Simulation summary

[r2SCAN+rVV10] SnSe3(100) (P21/m): surface energy = 0.3 J/m²
[r2SCAN+rVV10] glassy Si0.261C0.739:H (31 at.% H, 1.798 g/cm3) (remark: a learned potential made the glass; this method failed its lab check; its conductivities tend to be low): Allen–Feldman κ at 100 K = 0.305 W/m-K, Allen–Feldman κ at 150 K = 0.442 W/m-K, Allen–Feldman κ at 200 K = 0.541 W/m-K, Allen–Feldman κ at 250 K = 0.613 W/m-K, Allen–Feldman κ at 400 K = 0.737 W/m-K, Allen–Feldman κ at 500 K = 0.779 W/m-K
[r²SCAN] Cu2CdGeTe2Se2 (Fmm2), (010) surface: surface energy = 0.4 J/m²
[r²SCAN] SrPd2Ge (Pnma): ρλ figure of merit along the worst transport axis = 26.6 ×10⁻¹⁶ Ω m²
[r2SCAN+rVV10] C7H8N2OS2 (P-1): distance to the convex hull = 300 meV per atom, cohesive energy of the solid = 4.59 eV/atom, volumetric mass density = 1.57 g/cm^3
[r²SCAN] Li3Zr4F19 (P-1): number of electrons in occupied 4d states per Zr atom = 1.5, centre of gravity of the occupied Zr 4d states with respect to the top of the valence band = -2.81 eV, number of electrons in occupied 2p states per F atom = 5.6, centre of gravity of the occupied F 2p states with respect to the top of the valence band = -1.64 eV
[r²SCAN] Y2AgAuO4 (P-6m2): maximum phonon frequency = 680 cm^-1, zone-center wavenumber νLO of the highest longitudinal mode = 680 cm^-1, average phonon frequency = 280 cm^-1, Debye temperature θD from the average phonon frequency = 537 K, widest phononic band gap = 22 cm^-1, vibrational energy at 0 K = 52.1 meV per atom
[HSE06 with spin–orbit coupling] SrGa2Te4 (Cccm): undoped conductivity σ divided by scattering time τ at 600 K = 0.00089 ×10¹⁸ per Ω m s, undoped conductivity σ divided by scattering time τ at 900 K = 0.026 ×10¹⁸ per Ω m s
[r²SCAN] CaEu(OH)2Cl2 (P3m1): valence-band effective DOS at 300 K = 1.4e+21 per cm³, E(VB) − E(VB−1) in the spin channel of the valence-band maximum = 0.01 eV
[r²SCAN] Fe5SiB2 (I4/mcm): ZPE-induced relative change in equilibrium volume = 0.66 % of volume, V(300 K) = 9.98 Å³/atom, crystal density (300 K) = 6.84 g/cm^3, static bulk modulus = 204 GPa, modulus of hydrostatic compression at a temperature of 0 K = 199 GPa, modulus of hydrostatic compression at a temperature of 300 K = 197 GPa
[r2SCAN with HSE06 band edges] Ba2ZnMoO6 (Fm-3m), K on the Ba site: ε(+/0) − Ev = 0.63 eV, Ec − ε(+/0) = 2.99 eV, ε(0/−) − Ev = 0.68 eV, Ec − ε(0/−) = 2.94 eV
[HSE] RaAg2SnSe4 (I222): calculated smallest valence-to-conduction band separation at the same k-point = 1.29 eV, calculated fundamental gap including spin–orbit effects = 1.00 eV, calculated minimum direct band gap with spin-orbit coupling = 1.29 eV